First-principles data

At the r²SCAN+rVV10 shifted to the HSE06 gap level, AsBr2Cs5S4 [Amm2, No. 38] shows an absorption threshold for vertical transitions at α = 1 μm⁻¹ of 3.72 eV, a computed E_onset − E_g of 0.34 eV, an absorption threshold for vertical transitions at α = 10 μm⁻¹ of 4.23 eV, an α_dir(589 nm) of 0.00 per μm and an ideal solar cell efficiency for a 0.5 μm thick absorber with direct absorption only of 0.5 %.
At the r²SCAN shifted to the HSE06 gap level, Mo2O8PbSr [I-4m2, No. 119] shows an absorption threshold for vertical transitions at α = 1 μm⁻¹ of 4.99 eV, a computed E_onset − E_g of 0.14 eV, an absorption threshold for vertical transitions at α = 10 μm⁻¹ of 5.00 eV, an α_dir(589 nm) of 0.00 per μm and an ideal solar cell efficiency for a 0.5 μm thick absorber with direct absorption only of 0.0 %.
According to r²SCAN shifted to the HSE06 gap + spin-orbit coupling, BaCl6Pb2 [P-31m, No. 162] has an absorption threshold for vertical transitions at α = 1 μm⁻¹ of 4.24 eV, a computed E_onset − E_g of 0.34 eV, an absorption threshold for vertical transitions at α = 10 μm⁻¹ of 4.46 eV, an α_dir(589 nm) of 0.00 per μm and an ideal solar cell efficiency for a 0.5 μm thick absorber with direct absorption only of 0.0 %.
According to r²SCAN shifted to the HSE06 gap + spin-orbit coupling, AuBrCs2 [P4/mmm, No. 123] has an absorption threshold for vertical transitions at α = 1 μm⁻¹ of 2.89 eV, a computed E_onset − E_g of 0.26 eV, an absorption threshold for vertical transitions at α = 10 μm⁻¹ of 3.23 eV, an α_dir(589 nm) of 0.00 per μm and an ideal solar cell efficiency for a 0.5 μm thick absorber with direct absorption only of 5.3 %.
According to r²SCAN+rVV10 shifted to the HSE06 gap, Ba2GeS4 [Ama2] has an absorption threshold for vertical transitions at α = 1 μm⁻¹ of 4.15 eV, a computed E_onset − E_g of 0.45 eV, an absorption threshold for vertical transitions at α = 10 μm⁻¹ of 4.28 eV, an α_dir(589 nm) of 0.00 per μm and an ideal solar cell efficiency for a 0.5 μm thick absorber with direct absorption only of 0.0 %.
According to r²SCAN+U shifted to the HSE06 gap, Bi4CoFe3O12 [P1, No. 1] has an absorption threshold for vertical transitions at α = 1 μm⁻¹ of 3.28 eV, a computed E_onset − E_g of 0.25 eV, an absorption threshold for vertical transitions at α = 10 μm⁻¹ of 3.47 eV, an α_dir(589 nm) of 0.00 per μm and an ideal solar cell efficiency for a 0.5 μm thick absorber with direct absorption only of 2.1 %.
According to r²SCAN shifted to the HSE06 gap, magnesium metaphosphate (MgP2O6) [C2/c, No. 15] has an absorption threshold for vertical transitions at α = 1 μm⁻¹ of 8.38 eV, a computed E_onset − E_g of 0.63 eV, an absorption threshold for vertical transitions at α = 10 μm⁻¹ of 9.68 eV, an α_dir(589 nm) of 0.00 per μm and an ideal solar cell efficiency for a 0.5 μm thick absorber with direct absorption only of 0.0 %.
According to r²SCAN+U+rVV10 shifted to the HSE06 gap, Br6InNiRb [P312, No. 149] has an absorption threshold for vertical transitions at α = 1 μm⁻¹ of 3.88 eV, a computed E_onset − E_g of 0.06 eV, an absorption threshold for vertical transitions at α = 10 μm⁻¹ of 3.94 eV, an α_dir(589 nm) of 0.00 per μm and an ideal solar cell efficiency for a 0.5 μm thick absorber with direct absorption only of 0.1 %.
According to r²SCAN shifted to the HSE06 gap + spin-orbit coupling, AuKO [I4/mmm, No. 139] has an absorption threshold for vertical transitions at α = 1 μm⁻¹ of 3.08 eV, a computed E_onset − E_g of 0.38 eV, an absorption threshold for vertical transitions at α = 10 μm⁻¹ of 3.78 eV, an α_dir(589 nm) of 0.00 per μm and an ideal solar cell efficiency for a 0.5 μm thick absorber with direct absorption only of 3.4 %.
At the r²SCAN shifted to the HSE06 gap level, GdWO4Cl [C2/m] shows an absorption threshold for vertical transitions at α = 1 μm⁻¹ of 5.25 eV, a computed E_onset − E_g of 0.67 eV, an absorption threshold for vertical transitions at α = 10 μm⁻¹ of 5.73 eV, an α_dir(589 nm) of 0.00 per μm and an ideal solar cell efficiency for a 0.5 μm thick absorber with direct absorption only of 0.0 %.
At the r²SCAN+rVV10 shifted to the HSE06 gap level, C21H14O5 [P-1] shows an absorption threshold for vertical transitions at α = 1 μm⁻¹ of 3.23 eV, a computed E_onset − E_g of 0.17 eV, an absorption threshold for vertical transitions at α = 10 μm⁻¹ of 3.58 eV, an α_dir(589 nm) of 0.00 per μm and an ideal solar cell efficiency for a 0.5 μm thick absorber with direct absorption only of 2.5 %.
At the r²SCAN+U+rVV10 shifted to the HSE06 gap level, RbVBr3 [P63/mmc] shows an absorption threshold for vertical transitions at α = 1 μm⁻¹ of 4.22 eV, a computed E_onset − E_g of 0.13 eV, an absorption threshold for vertical transitions at α = 10 μm⁻¹ of 5.13 eV, an α_dir(589 nm) of 0.00 per μm and an ideal solar cell efficiency for a 0.5 μm thick absorber with direct absorption only of 0.0 %.
According to r²SCAN+rVV10 shifted to the HSE06 gap, titanium(IV) fluoride (TiF4) [I4/mmm, No. 139] has an absorption threshold for vertical transitions at α = 1 μm⁻¹ of 6.14 eV, a computed E_onset − E_g of 1.13 eV, an absorption threshold for vertical transitions at α = 10 μm⁻¹ of 6.49 eV, an α_dir(589 nm) of 0.00 per μm and an ideal solar cell efficiency for a 0.5 μm thick absorber with direct absorption only of 0.0 %.
According to r²SCAN shifted to the HSE06 gap, InNa3O8V2 [C2/m, No. 12] has an absorption threshold for vertical transitions at α = 1 μm⁻¹ of 5.08 eV, a computed E_onset − E_g of 0.19 eV, an absorption threshold for vertical transitions at α = 10 μm⁻¹ of 5.31 eV, an α_dir(589 nm) of 0.00 per μm and an ideal solar cell efficiency for a 0.5 μm thick absorber with direct absorption only of 0.0 %.
At the r²SCAN shifted to the HSE06 gap level, Al2GaLi3O6 [C2/m, No. 12] shows an absorption threshold for vertical transitions at α = 1 μm⁻¹ of 7.47 eV, a computed E_onset − E_g of 0.28 eV, an absorption threshold for vertical transitions at α = 10 μm⁻¹ of 7.71 eV, an α_dir(589 nm) of 0.00 per μm and an ideal solar cell efficiency for a 0.5 μm thick absorber with direct absorption only of 0.0 %.
According to r²SCAN+rVV10 shifted to the HSE06 gap, BaB2H6 [R3m] has an absorption threshold for vertical transitions at α = 1 μm⁻¹ of 5.10 eV, a computed E_onset − E_g of 0.29 eV, an absorption threshold for vertical transitions at α = 10 μm⁻¹ of 5.74 eV, an α_dir(589 nm) of 0.00 per μm and an ideal solar cell efficiency for a 0.5 μm thick absorber with direct absorption only of 0.0 %.
At the r²SCAN+U shifted to the HSE06 gap level, Ga4Mn2O9 [C2/c, No. 15] shows an absorption threshold for vertical transitions at α = 1 μm⁻¹ of 2.87 eV, a computed E_onset − E_g of 0.04 eV, an absorption threshold for vertical transitions at α = 10 μm⁻¹ of 4.23 eV, an α_dir(589 nm) of 0.00 per μm and an ideal solar cell efficiency for a 0.5 μm thick absorber with direct absorption only of 4.3 %.
According to r²SCAN shifted to the HSE06 gap, K3O6OsSr2 [C2/m, No. 12] has an absorption threshold for vertical transitions at α = 1 μm⁻¹ of 3.05 eV, a computed E_onset − E_g of 0.09 eV, an absorption threshold for vertical transitions at α = 10 μm⁻¹ of 3.14 eV, an α_dir(589 nm) of 0.00 per μm and an ideal solar cell efficiency for a 0.5 μm thick absorber with direct absorption only of 2.3 %.
According to r²SCAN shifted to the HSE06 gap + spin-orbit coupling, C2CdO6Pb [R-3, No. 148] has an absorption threshold for vertical transitions at α = 1 μm⁻¹ of 5.16 eV, a computed E_onset − E_g of 0.36 eV, an absorption threshold for vertical transitions at α = 10 μm⁻¹ of 5.16 eV, an α_dir(589 nm) of 0.00 per μm and an ideal solar cell efficiency for a 0.5 μm thick absorber with direct absorption only of 0.0 %.
At the r²SCAN+rVV10 shifted to the HSE06 gap level, Al2Cl8Ge [C2/m, No. 12] shows an absorption threshold for vertical transitions at α = 1 μm⁻¹ of 4.99 eV, a computed E_onset − E_g of 0.28 eV, an absorption threshold for vertical transitions at α = 10 μm⁻¹ of 5.01 eV, an α_dir(589 nm) of 0.00 per μm and an ideal solar cell efficiency for a 0.5 μm thick absorber with direct absorption only of 0.0 %.
According to r²SCAN+rVV10 shifted to the HSE06 gap, FIORa2 [C2/m, No. 12] has an absorption threshold for vertical transitions at α = 1 μm⁻¹ of 4.23 eV, a computed E_onset − E_g of 0.46 eV, an absorption threshold for vertical transitions at α = 10 μm⁻¹ of 5.35 eV, an α_dir(589 nm) of 0.00 per μm and an ideal solar cell efficiency for a 0.5 μm thick absorber with direct absorption only of 0.0 %.
At the r²SCAN+rVV10 shifted to the HSE06 gap level, C10H13BrO4S [P-1, No. 2] shows an absorption threshold for vertical transitions at α = 1 μm⁻¹ of 4.90 eV, a computed E_onset − E_g of 0.01 eV, an absorption threshold for vertical transitions at α = 10 μm⁻¹ of 4.94 eV, an α_dir(589 nm) of 0.00 per μm and an ideal solar cell efficiency for a 0.5 μm thick absorber with direct absorption only of 0.0 %.
According to r²SCAN shifted to the HSE06 gap, Cd2(SO4)(OH)2 [P21/c] has an absorption threshold for vertical transitions at α = 1 μm⁻¹ of 5.37 eV, a computed E_onset − E_g of 0.67 eV, an absorption threshold for vertical transitions at α = 10 μm⁻¹ of 6.53 eV, an α_dir(589 nm) of 0.00 per μm and an ideal solar cell efficiency for a 0.5 μm thick absorber with direct absorption only of 0.0 %.
At the r²SCAN shifted to the HSE06 gap level, AtO8RbS2 [C2/m, No. 12] shows an absorption threshold for vertical transitions at α = 1 μm⁻¹ of 4.47 eV, a computed E_onset − E_g of 0.48 eV, an absorption threshold for vertical transitions at α = 10 μm⁻¹ of 4.61 eV, an α_dir(589 nm) of 0.00 per μm and an ideal solar cell efficiency for a 0.5 μm thick absorber with direct absorption only of 0.0 %.